At the r²SCAN level, monticellite (CaMgSiO4) (space group Pnma) shows a cohesive energy of 6.04 eV per atom.
According to RPA, phenacite (beryllium orthosilicate) (at the r2SCAN geometry) has a cohesive energy of 6.04 eV per atom.
At the r²SCAN+rVV10 level, K3CdB5O10 (space group P21/c) (remark: it relaxed far from the starting structure) shows a cohesive energy of 5.81 eV per atom.
At the r²SCAN+rVV10 level, hexagonal perovskite Ba5Ta4O15 shows a cohesive energy of 7.02 eV per atom.
As measured, Pb (Fm-3m) has a cohesive energy of 2.03 eV per atom (0 K). According to r²SCAN+rVV10, fcc elemental lead has a cohesive energy of 3.10 eV per atom.